crystal, symmetry, system, method, result, experiment
cubic TlSbO3, Fd-3m, -, r2SCAN, ΔEf -1.32 eV per atom, -
Li11Sr2N5, Cmmm, -, HSE06, computed energy gap 1.83 eV, -
trigonal Nb2SeS3, P-3m1, -, PBEsol, ΔEf -1.03 eV per atom, -
cubic perovskite LiBaF3, -, -, PBEsol, "lowest optical-branch frequency at the BZ center (negative for an imaginary mode) 128.7 1/cm; Tr(κL)/3 at room temperature 2.762 W/(m·K); mean phonon thermal conductivity κph at room temperature, excluding phonon-isotope scattering 2.771 W/(m·K)", -
monoclinic Cd2(CN2)Br2, C2/m, -, r2SCAN, magnetic moment per atom 0.00 μB/atom, -
monoclinic In8Se7S, Pm, -, rev-vdW-DF2, ΔEf -0.50 eV per atom, -
rock salt ZrC, Fm-3m, -, PBEsol, bulk modulus 237 GPa, "bulk modulus = 220 GPa (single crystal, 298 K)"
tetragonal TiAgIr2, P4/mmm, with the lattice vectors of TiAgAl2, PBEsol, lowest optical-branch frequency at the BZ center (negative for an imaginary mode) 31.24 1/cm; basal-plane resistivity due to electron-phonon scattering at room temperature 42.47 μΩ-cm; c-axis electron-phonon resistivity at room temperature 61.97 μΩ-cm; electron-phonon coupling strength λ 0.578; electron mean free path λ (300 K) 2.781 nm, -